Simulation summary

formula; symmetry; system; method; remark; result; experiment
C18H14N2O4Zn; C2/c; -; r²SCAN with spin–orbit coupling; -; "valence-band spin-splitting energy 0.00 meV; spin-splitting parameter α of the valence band 0.00 eV Å; spin splitting of the conduction band 0.00 meV; linear spin-splitting coefficient of the conduction band 0.00 eV Å"; -
C11H9CuIN3O; No. 2; -; r²SCAN+rVV10; -; "elastic stiffness constant C44 2.7 GPa; elastic stiffness constant C55 11.0 GPa; elastic stiffness constant C66 4.3 GPa; elastic stiffness constant C14 -4.3 GPa; elastic stiffness constant C15 4.4 GPa; elastic stiffness constant C16 -1.9 GPa"; -
Mn3NiO8Zn2; No. 12; -; r²SCAN+U; -; "T_Curie 128 K; T_MFA 208 K; θCW 156 K; spin wave (SW) bandwidth WSW 49 meV; spin wave stiffness D 61 meV Å²; exchange constant A 1.5 pJ/m"; -
germanium disulphide; No. 122; +2% biaxial strain in the (100) plane; MS0; doubtful; electron band mass 0.84 mₑ; -
Ba2Mg(BO3)2; R-3m; -; r²SCAN; -; max. polar LO freq. 1330 cm-1; -
DyI6InTl2; No. 146; -; r²SCAN+rVV10; 4f levels left out; "formation energy relative to the convex hull 48 meV/atom; theoretical density 5.43 g/cm^3; formation energy per atom including spin-orbit coupling -0.951 eV per atom"; -
CrB-type niobium monoboride(1 0 0); No. 63; 8.2 Å film; optB88-vdW; -; WF 4.24 eV; NbB (Cmcm): work function = 3.58 eV (extrapolated to 0 K from linear high-temperature dependence)
Au2BiGa; No. 166; -; r²SCAN; -; "CIELAB lightness L* 89; a* (CIELAB colour) 2; colour coordinate b* 2; CIE 1976 a,b chroma 3"; -
film of cubic Pd(111) on cubic CaO(100); -; -; r²SCAN+rVV10; this method failed a lab check: work of separation; interfacial work of separation 1.27 J/m2; -
ordered Ba0.5Sr0.5As3; No. 8; electrons as charge carriers; HSE06 with spin–orbit coupling; -; "Seebeck coefficient at room temperature and a carrier concentration of 1e+18 cm⁻³ 23 μV/K; Seebeck coefficient at room temperature and a carrier concentration of 1e+19 cm⁻³ -156 μV/K; Seebeck coefficient at room temperature and a carrier concentration of 1e+20 cm⁻³ -95 μV/K; Seebeck coefficient at room temperature and a carrier concentration of 1e+21 cm⁻³ -36 μV/K"; -
Al6CrNi5; No. 65; -; r²SCAN; -; "bare plasma frequency ωpl 3.59 eV; Fermi-surface rms average of vF 4.12 ×10⁵ m/s; λ × ρ0 16.9 ×10⁻¹⁶ Ω m²; plasma frequency along the direction where it is lowest 2.61 eV; highest plasma frequency ωp in any direction 4.67 eV; resistivity × MFP along the best axis 10.6 ×10⁻¹⁶ Ω m²"; -
LaAlTeO6; P-31c; (10-10) surface; r²SCAN; -; surface energy γ 1.22 J/m2; -